Simulation summary

Compound & Space group & Theory & Result \\
\hline
Nb2TiTaC4 & P3m1 & HSEsol+SOC & conventional cell volume (Z = 1) 98.42 Å³ \\
rhombohedral CaF$_6$Pd & #148 & r²SCAN & volume of the unit cell (hexagonal axes, 24 atoms) 341.3 Å³; volume per atom 14.22 Å³ \\
W4GaS8 & F-43m & PBE & volume of the unit cell (52 atoms) 944.1 Å³ \\
Ba2NiLi & R3m & vdW-DF3-opt2 & unit cell volume (hexagonal axes) 413.5 Å³; number of atoms in the cell 12 \\
monoclinic Cd$_2$Hg$_2$MgS$_6$Zn & #8 & PBEsol & cell volume (Z = 2) 565.1 Å³; volume per atom 23.55 Å³ \\
LuCuS2 & Pnma & PBE & conventional cell volume 320.3 Å³; number of atoms in the cell 16 \\
trigonal C$_2$Y$_3$ & #164 & r2SCAN+D4 & unit-cell volume 105.2 Å³; number of formula units Z 1 \\
tetragonal GePb & #119 & MACE-MPA-0 (machine-learned potential) & volume of the conventional unit cell (Z = 2) 104.9 Å³; volume per atom 26.23 Å³ \\
cubic HgNi$_4$Sb$_{12}$ & #204 & r2SCAN+rVV10 & unit cell volume 777.9 Å³; number of atoms in the cell 34 \\
orthorhombic Bi$_3$Mg$_8$Rh$_2$ & #65 & r²SCAN & cell volume V 598.5 Å³; number of atoms in the cell 26 \\
C10H6O2 & P-1 & rVV10 & unit-cell volume 349.6 Å³; number of atoms in the cell 36; volume per atom 9.710 Å³ \\
tetragonal C$_4$HfSi$_3$ & #115 & SevenNet-0 (machine-learned potential) & cell volume V 93.67 Å³; number of atoms in the cell 8; volume per atom 11.71 Å³ \\